Computed values

[DFT (r2SCAN)] tetragonal PdPt2Al2 [P4/mbm]: principal EFG component V_zz at the Pd site = -5.12 ×10²¹ V/m², EFG asymmetry (Pd) = 0.00, unsigned quadrupole coupling constant (QCC) of Pd = 81.8 MHz, frequency of the uppermost Pd NQR line = 24.5 MHz, principal EFG component V_zz at the Al site = -1.71 ×10²¹ V/m², EFG asymmetry (Al) = 0.06
[DFT (r2SCAN)] tetragonal Mg5Rh4Pd [P4/mmm]: principal EFG component V_zz at the Pd site = -2.75 ×10²¹ V/m², EFG asymmetry (Pd) = 0.00, unsigned quadrupole coupling constant (QCC) of Pd = 43.9 MHz, frequency of the uppermost Pd NQR line = 13.2 MHz
[DFT (r2SCAN)] tetragonal ordered YCu2In0.5Ga1.5 [P-4m2]: principal EFG component V_zz at the Y site = 3.15 ×10²¹ V/m², EFG asymmetry (Y) = 0.15, principal EFG component V_zz at the In site = -7.68 ×10²¹ V/m², EFG asymmetry (In) = 0.00, unsigned quadrupole coupling constant (QCC) of In = 143 MHz, frequency of the uppermost In NQR line = 23.9 MHz
[DFT (r2SCAN)] orthorhombic ZrSnGe [Cmcm]: principal EFG component V_zz at the Ge site = 11.1 ×10²¹ V/m², EFG asymmetry (Ge) = 0.76, unsigned quadrupole coupling constant (QCC) of Ge = 52.6 MHz, frequency of the uppermost Ge NQR line = 8.35 MHz
[DFT (r2SCAN)] cubic V3AuN [Pm-3m]: principal EFG component V_zz at the V site = -6.37 ×10²¹ V/m², EFG asymmetry (V) = 0.04, unsigned quadrupole coupling constant (QCC) of V = 8.01 MHz, frequency of the uppermost V NQR line = 1.72 MHz, principal EFG component V_zz at the N site = 0.10 ×10²¹ V/m², EFG asymmetry (N) = 0.00
[DFT (r2SCAN)] trigonal Sr2Au6In [P-3m1]: principal EFG component V_zz at the Sr site = -1.80 ×10²¹ V/m², EFG asymmetry (Sr) = 0.00, unsigned quadrupole coupling constant (QCC) of Sr = 13.3 MHz, frequency of the uppermost Sr NQR line = 2.22 MHz, principal EFG component V_zz at the In site = -1.25 ×10²¹ V/m², EFG asymmetry (In) = 0.00
[DFT (r2SCAN)] Sr3In2(PO4)4 [P21/c]: principal EFG component V_zz at the In site = -2.90 ×10²¹ V/m², EFG asymmetry (In) = 0.50, unsigned quadrupole coupling constant (QCC) of In = 54.2 MHz, frequency of the uppermost In NQR line = 8.84 MHz
[r2SCAN+rVV10] rhombohedral FrCeSe2 [R-3m]: principal EFG component V_zz at the Fr site = -32.6 ×10²¹ V/m², EFG asymmetry (Fr) = 0.00, principal EFG component V_zz at the Se site = 0.51 ×10²¹ V/m², EFG asymmetry (Se) = 0.03